Computed values

## orthorhombic SrYAgSe<sub>3</sub> (Cmcm), p-type conduction
HSE06 + spin-orbit coupling results
thermopower S with 1e+18 carriers/cm³ at 900 K: 642 μV/K
thermopower S with 1e+19 carriers/cm³ at 900 K: 445 μV/K
thermopower S with 1e+20 carriers/cm³ at 900 K: 256 μV/K
thermopower S with 1e+21 carriers/cm³ at 900 K: 103 μV/K

## orthorhombic Mg<sub>2</sub>CdSeS<sub>2</sub> (Cmc2<sub>1</sub>), n-type carriers
HSE06 + spin-orbit coupling results
thermopower S with 1e+18 carriers/cm³ at 900 K: -453 μV/K
thermopower S with 1e+19 carriers/cm³ at 900 K: -260 μV/K
thermopower S with 1e+20 carriers/cm³ at 900 K: -99 μV/K

## monoclinic LuYO<sub>2</sub>(O<sub>2</sub>) (Cm), n-type carriers
r2SCAN + spin-orbit coupling results
thermopower S with 1e+18 carriers/cm³ at 900 K: -842 μV/K
thermopower S with 1e+19 carriers/cm³ at 900 K: -644 μV/K
thermopower S with 1e+20 carriers/cm³ at 900 K: -445 μV/K
thermopower S with 1e+21 carriers/cm³ at 900 K: -245 μV/K

## Th2O(PO4)2 (Cmce), holes
r2SCAN + spin-orbit coupling results
thermopower S with 1e+18 carriers/cm³ at 900 K: 782 μV/K
thermopower S with 1e+19 carriers/cm³ at 900 K: 584 μV/K
thermopower S with 1e+20 carriers/cm³ at 900 K: 386 μV/K
thermopower S with 1e+21 carriers/cm³ at 900 K: 194 μV/K

## orthorhombic BaLaAuTe<sub>2</sub>Se (Cmcm), p-type conduction
HSE06 + spin-orbit coupling results
thermopower S with 1e+18 carriers/cm³ at 900 K: 592 μV/K
thermopower S with 1e+19 carriers/cm³ at 900 K: 396 μV/K
thermopower S with 1e+20 carriers/cm³ at 900 K: 217 μV/K
thermopower S with 1e+21 carriers/cm³ at 900 K: 87 μV/K

## tetragonal MnAlSi (I4mm), n-type carriers
HSE06 + spin-orbit coupling results
thermopower S with 1e+18 carriers/cm³ at 900 K: -793 μV/K
thermopower S with 1e+19 carriers/cm³ at 900 K: -595 μV/K
thermopower S with 1e+20 carriers/cm³ at 900 K: -398 μV/K
thermopower S with 1e+21 carriers/cm³ at 900 K: -211 μV/K

## cubic IrSb<sub>3</sub> (Im-3), n-type carriers
r2SCAN + spin-orbit coupling results
remark: The undoped crystal's own electrons and holes change the coefficient by 10 μV/K or more up to 10¹⁸ per cm³ at 600 K and up to 10¹⁹ at 900 K, and the second set's often at heavier doping and lower temperature too. Those values, of which some even have their sign reversed, hang on the gap, and on giving electrons and holes the same relaxation time. HSE06 gives these bands a gap of 0.70 eV
thermopower S with 1e+18 carriers/cm³ at 900 K: 51 μV/K
thermopower S with 1e+19 carriers/cm³ at 900 K: -348 μV/K
thermopower S with 1e+20 carriers/cm³ at 900 K: -262 μV/K
thermopower S with 1e+21 carriers/cm³ at 900 K: -137 μV/K

## NaCuSe (P4/nmm), electrons
HSE06 + spin-orbit coupling results
thermopower S with 1e+18 carriers/cm³ at 900 K: -398 μV/K
thermopower S with 1e+19 carriers/cm³ at 900 K: -210 μV/K
thermopower S with 1e+20 carriers/cm³ at 900 K: -74 μV/K

## Ba2SrTi2O7 (I4/mmm), electrons
r2SCAN + spin-orbit coupling results
thermopower S with 1e+18 carriers/cm³ at 900 K: -650 μV/K
thermopower S with 1e+19 carriers/cm³ at 900 K: -452 μV/K
thermopower S with 1e+20 carriers/cm³ at 900 K: -256 μV/K
thermopower S with 1e+21 carriers/cm³ at 900 K: -82 μV/K

## BiTaO4 (I41/a), electrons
HSE06 + spin-orbit coupling results
thermopower S with 1e+18 carriers/cm³ at 900 K: -842 μV/K
thermopower S with 1e+19 carriers/cm³ at 900 K: -643 μV/K
thermopower S with 1e+20 carriers/cm³ at 900 K: -445 μV/K
thermopower S with 1e+21 carriers/cm³ at 900 K: -246 μV/K

## HgCd2O3 (R-3m), holes
r2SCAN + spin-orbit coupling results
remark: The undoped crystal's own electrons and holes change the coefficient by 10 μV/K or more up to 10¹⁹ per cm³ at 600 K and up to 10²⁰ at 900 K, and the second set's often at heavier doping and lower temperature too. Those values, of which some even have their sign reversed, hang on the gap, and on giving electrons and holes the same relaxation time. r2SCAN usually makes a gap too narrow. HSE06 gives these bands a gap of 1.35 eV
thermopower S with 1e+18 carriers/cm³ at 900 K: -116 μV/K
thermopower S with 1e+19 carriers/cm³ at 900 K: 32 μV/K
thermopower S with 1e+20 carriers/cm³ at 900 K: 399 μV/K
thermopower S with 1e+21 carriers/cm³ at 900 K: 231 μV/K

## monoclinic K<sub>2</sub>TiHF<sub>7</sub> (P2<sub>1</sub>/m), p-type conduction
HSE06 + spin-orbit coupling results
remark: The holes are so heavy that they may hop rather than move in bands, which the calculation assumes
thermopower S with 1e+18 carriers/cm³ at 900 K: 896 μV/K
thermopower S with 1e+19 carriers/cm³ at 900 K: 698 μV/K
thermopower S with 1e+20 carriers/cm³ at 900 K: 500 μV/K
thermopower S with 1e+21 carriers/cm³ at 900 K: 300 μV/K